At the r²SCAN level, Li3P7 (P212121) shows a heat capacity per unit mass at constant volume and 298 K of 0.886 J/(g K).
According to r²SCAN, LaSi3N5 (P212121) has a heat capacity per unit mass at constant volume and 298 K of 0.461 J/(g K).
At the r²SCAN level, In2SnTeO8 (Cmmm, no. 65) shows a heat capacity per unit mass at constant volume and 298 K of 0.370 J/(g K).
At the r²SCAN level, Nd2O2Se (P-3m1, no. 164) shows a heat capacity per unit mass at constant volume and 298 K of 0.274 J/(g K).
At the r2SCAN+rVV10 level, Ba(NH3)2Br2 (R-3m, no. 166) shows a heat capacity per unit mass at constant volume and 298 K of 0.484 J/(g K).
According to r2SCAN+rVV10, H9Si3N (P-1, no. 2) has a heat capacity per unit mass at constant volume and 298 K of 1.31 J/(g K).
According to r²SCAN, Pb2(SO4)F2 (C2/c, no. 15) has a heat capacity per unit mass at constant volume and 298 K of 0.315 J/(g K).
According to r2SCAN+rVV10, ordered AgGaTe1.5Se0.5 (C2, no. 5) has a heat capacity per unit mass at constant volume and 298 K of 0.235 J/(g K).
According to r2SCAN+rVV10, YBr3 (R-3, no. 148) has a heat capacity per unit mass at constant volume and 298 K of 0.294 J/(g K).
At the r²SCAN level, ordered LiNbSe0.5S1.5 (P3m1, no. 156) shows a heat capacity per unit mass at constant volume and 298 K of 0.465 J/(g K).
According to r2SCAN+U+rVV10, VO(SeO3)·H2O (P-1, no. 2) has a heat capacity per unit mass at constant volume and 298 K of 0.694 J/(g K).
According to r2SCAN+rVV10, Ni(C2H8N2)(C2O4) (C2/m, no. 12) has a heat capacity per unit mass at constant volume and 298 K of 0.936 J/(g K).
At the r2SCAN+U level, MnPtF6 (R-3, no. 148) shows a heat capacity per unit mass at constant volume and 298 K of 0.454 J/(g K).
According to r²SCAN, AlGeO3 (P-31m, no. 162) has a heat capacity per unit mass at constant volume and 298 K of 0.567 J/(g K).
At the r²SCAN level, LiSmO2 (P2_1/c, no. 14) shows a heat capacity per unit mass at constant volume and 298 K of 0.416 J/(g K).